DFT results

Ga9Mn2Y3 (Immm, no. 71) | r2SCAN | 4p-projected electron count per Ga site in the occupied bands 2.3 | centre of gravity of the occupied Ga 4p states with respect to the Fermi energy -3.62 eV
Fe3Rh3Pt2 (Pmmm) | r2SCAN | 3d-projected electron count per Fe site in the occupied bands 6.4 | centre of gravity of the occupied Fe 3d states with respect to the Fermi energy -3.72 eV | 4d-projected electron count per Rh site in the occupied bands 8.3 | centre of gravity of the occupied Rh 4d states with respect to the Fermi energy -2.74 eV | 5d-projected electron count per Pt site in the occupied bands 8.9 | centre of gravity of the occupied Pt 5d states with respect to the Fermi energy -3.97 eV
LuFe4Al8 (I4/mmm) | r2SCAN | 3p-projected electron count per Al site in the occupied bands 2.3 | centre of gravity of the occupied Al 3p states with respect to the Fermi energy -3.90 eV
Zr2AuS4 (Fd-3m, no. 227) | r2SCAN | 5d-projected electron count per Au site in the occupied bands 9.6 | centre of gravity of the occupied Au 5d states with respect to the Fermi energy -4.33 eV | 4d-projected electron count per Zr site in the occupied bands 2.7 | 3p-projected electron count per S site in the occupied bands 4.7 | centre of gravity of the occupied S 3p states with respect to the Fermi energy -4.52 eV
ZrPbO3 (Imma, no. 74) | r2SCAN | 6s-projected electron count per Pb site in the occupied bands 1.9 | barycentre of the filled part of the Pb 6s band referenced to the valence band edge Ev -5.78 eV | 6p-projected electron count per Pb site in the occupied bands 0.9 | barycentre of the filled part of the Pb 6p band referenced to the valence band edge Ev -3.23 eV | 4d-projected electron count per Zr site in the occupied bands 1.8 | barycentre of the filled part of the Zr 4d band referenced to the valence band edge Ev -3.45 eV
Ce2PdCuSb4 (P-4m2) | r²SCAN+rVV10 | 5d-projected electron count per Ce site in the occupied bands 2.4 | centre of gravity of the occupied Ce 5d states with respect to the Fermi energy -2.70 eV | 4f-projected electron count per Ce site in the occupied bands 1.1 | centre of gravity of the occupied Ce 4f states with respect to the Fermi energy -0.51 eV | 4d-projected electron count per Pd site in the occupied bands 9.3 | centre of gravity of the occupied Pd 4d states with respect to the Fermi energy -3.23 eV
C11H12Cl3N2O2PS (P-1, no. 2) | r²SCAN+rVV10 | 2p-projected electron count per O site in the occupied bands 5.0 | barycentre of the filled part of the O 2p band referenced to the valence band edge Ev -2.68 eV | 2p-projected electron count per N site in the occupied bands 3.6 | barycentre of the filled part of the N 2p band referenced to the valence band edge Ev -6.19 eV | 3p-projected electron count per S site in the occupied bands 3.8 | barycentre of the filled part of the S 3p band referenced to the valence band edge Ev -4.07 eV
K2Sc2US6 (C2/m) | r²SCAN+rVV10 | 3p-projected electron count per S site in the occupied bands 4.8 | barycentre of the filled part of the S 3p band referenced to the valence band edge Ev -2.86 eV
Pd5RhLa6 (Immm, no. 71) | r2SCAN | 4d-projected electron count per Pd site in the occupied bands 9.2 | centre of gravity of the occupied Pd 4d states with respect to the Fermi energy -3.30 eV
TiCoPd (C2/m) | r2SCAN | 3d-projected electron count per Ti site in the occupied bands 2.9 | centre of gravity of the occupied Ti 3d states with respect to the Fermi energy -2.20 eV | 3d-projected electron count per Co site in the occupied bands 7.7 | centre of gravity of the occupied Co 3d states with respect to the Fermi energy -2.49 eV | 4d-projected electron count per Pd site in the occupied bands 9.3 | centre of gravity of the occupied Pd 4d states with respect to the Fermi energy -3.55 eV
GeSb2Te4 (Pbam, no. 55) | r²SCAN+rVV10 | 4s-projected electron count per Ge site in the occupied bands 1.9 | barycentre of the filled part of the Ge 4s band referenced to the valence band edge Ev -7.03 eV | 4p-projected electron count per Ge site in the occupied bands 2.2 | 5s-projected electron count per Sb site in the occupied bands 1.9 | barycentre of the filled part of the Sb 5s band referenced to the valence band edge Ev -9.40 eV | 5p-projected electron count per Sb site in the occupied bands 2.8
Ni2MgH3 (Cmce, no. 64) | r2SCAN | 3d-projected electron count per Ni site in the occupied bands 9.0 | centre of gravity of the occupied Ni 3d states with respect to the Fermi energy -1.85 eV | 1s-projected electron count per H site in the occupied bands 1.3 | centre of gravity of the occupied H 1s states with respect to the Fermi energy -7.16 eV
FeTcTiSb (F-43m, no. 216) | r2SCAN | 5s-projected electron count per Sb site in the occupied bands 1.4 | barycentre of the filled part of the Sb 5s band referenced to the valence band edge Ev -11.43 eV | 5p-projected electron count per Sb site in the occupied bands 3.4 | barycentre of the filled part of the Sb 5p band referenced to the valence band edge Ev -5.31 eV
Rh4Ba3Si16 (I4/mmm, no. 139) | r2SCAN | 5p-projected electron count per Ba site in the occupied bands 5.9 | centre of gravity of the occupied Ba 5p states with respect to the Fermi energy -13.25 eV | 4d-projected electron count per Rh site in the occupied bands 8.5 | centre of gravity of the occupied Rh 4d states with respect to the Fermi energy -3.40 eV | 3p-projected electron count per Si site in the occupied bands 2.8 | centre of gravity of the occupied Si 3p states with respect to the Fermi energy -3.71 eV
Al3Pd2Ca (Cmcm, no. 63) | r2SCAN | 4d-projected electron count per Pd site in the occupied bands 9.3 | centre of gravity of the occupied Pd 4d states with respect to the Fermi energy -4.04 eV | 3p-projected electron count per Al site in the occupied bands 2.4 | centre of gravity of the occupied Al 3p states with respect to the Fermi energy -3.14 eV
PtSc4GeO (Cmcm, no. 63) | r2SCAN | 4p-projected electron count per Ge site in the occupied bands 3.5 | centre of gravity of the occupied Ge 4p states with respect to the Fermi energy -2.39 eV | 2p-projected electron count per O site in the occupied bands 4.9 | centre of gravity of the occupied O 2p states with respect to the Fermi energy -6.62 eV